Simulation summary

Co2FeCl7 in P1 by r²SCAN+U → magnetic moment 0.00 μB per formula unit
La2AuZn2Si in P-6m2 by r2SCAN → magnetic moment 0.00 μB per formula unit
rhombohedral UYbO$_4$ in R$\bar{3}$m by r²SCAN+U → magnetic moment 0.00 μB per formula unit
Mn2Au3Al in P4mm by mBEEF (remark: another spin order may be lower) → magnetic moment 8.64 μB per formula unit
K2NiMnCl6 in P4/mmm by r²SCAN+U+rVV10 → magnetic moment 0.00 μB per formula unit
B20 OsSi by r2SCAN → magnetic moment 0.00 μB per formula unit
orthorhombic V$_3$ZrN$_4$ in Cmmm by PBEsol (remark: another spin order may be lower) → magnetic moment 0.68 μB per formula unit
ThNi2H6 in P6/mmm by r2SCAN → magnetic moment 0.00 μB per formula unit
RbBa3Hf3O8ClF2 in P4/nmm by r2SCAN → magnetic moment 0.00 μB per formula unit
monoclinic PtPdCo$_4$ in Cm by BEEF-vdW (remark: another spin order may be lower) → magnetic moment 7.57 μB per formula unit
YFeWO6 in Pna21 by r²SCAN+U → magnetic moment 0.00 μB per formula unit
Lu2GaAlO6 in P21/c by HSE06 → magnetic moment 0.00 μB per formula unit
RbNiBr3 in P63/mmc by WC (remark: not the ground state) → magnetic moment 2.0 μB per formula unit
rhombohedral Al$_2$Mg$_2$O$_5$ in R$\bar{3}$m by r2SCAN → magnetic moment 0.00 μB per formula unit
CsCl-type CoSi in Pm$\bar{3}$m by LDA → magnetic moment 0.26 μB per formula unit
trigonal VSe$_2$ in P$\bar{3}$m1 by PBE+D3(BJ) (remark: doubtful) → magnetic moment 0.34 μB per formula unit
trigonal Ni$_3$Co$_4$Ir in P3m1 by r2SCAN (remark: another spin order may be lower) → magnetic moment 10.25 μB per formula unit
tetragonal ZnMg$_4$Sc$_5$ in P4/mmm by r2SCAN → magnetic moment 0.32 μB per formula unit
Mg3Pt6CoNi2 in C2/m by LDA (remark: doubtful; another spin order may be lower) → magnetic moment 3.24 μB per formula unit
TiSi5O12 in I-4m2 by r2SCAN → magnetic moment 0.00 μB per formula unit
trigonal V$_2$SnS$_5$Te in P3m1 by PBEsol+SOC (remark: another spin order may be lower) → magnetic moment 1.47 μB per formula unit
rhombohedral GaRu$_4$Nb$_3$ in R$\bar{3}$m by r2SCAN → magnetic moment 0.4 μB per formula unit
tetragonal Ni$_6$FeMn in P4/mmm by SCAN → magnetic moment 11.06 μB per formula unit
rhombohedral Mn$_4$ZnO$_8$ in R$\bar{3}$m by WC (remark: other calculations of this phase find no net moment) → magnetic moment 11.43 μB per formula unit